Simulation summary

hexagonal NiCu [P-6m2] by DFT-PBE -> unit cell volume (2 atoms) 22.74 Å³, volume per atom 11.37 Å³
hexagonal Zn₃Al [P-6m2] by MACE-MPA-0 (machine-learned potential) -> unit cell volume 62.73 Å³, number of atoms in the cell 4
rhombohedral Mg₄ZnCl₁₀ [R-3m] by r²SCAN+rVV10 -> unit cell volume (hexagonal axes) 984.2 Å³, number of formula units Z 3
orthorhombic Al₄PAs₃ [Amm2] by GFN1-xTB (tight binding) -> unit cell volume 344.6 Å³, number of formula units Z 2